[GFN1-xTB (tight binding)] GeN4Si2 [I-42d]: unit-cell volume (28 atoms) = 305.4 Å³, volume per atom = 10.91 Å³
[PET-OMAD-S (machine-learned potential)] ordered Sc0.5Al0.5N [Pna21] (remark: doubtful: it relaxed to a cell whose proportions differ from the given one's by over 8%): unit-cell volume (16 atoms) = 187.9 Å³
[SevenNet-0 (machine-learned potential)] germanium diselenide [P3121]: unit-cell volume = 254.3 Å³, number of atoms in the cell = 9, volume per atom = 28.25 Å³
[DFT (r2SCAN)] AlCNbTi [P-6m2]: unit-cell volume (8 atoms) = 113.2 Å³
[SevenNet-l3i5+D3(BJ) (machine-learned potential)] CdHgSe2 [P-4m2]: unit-cell volume = 116.8 Å³, number of formula units Z = 1
[HSEsol+SOC] monoclinic Cu2SiS3 [Cc]: unit-cell volume (Z = 4) = 413.0 Å³, volume per atom = 17.21 Å³
[DFT (r2SCAN)] AgO8Ta3 [Ibam]: unit-cell volume (Z = 4) = 533.3 Å³
[hybrid DFT (HSE06)] ordered Sr0.75Ca0.25AuSb [Fmm2]: unit-cell volume = 1353 Å³, number of atoms in the cell = 48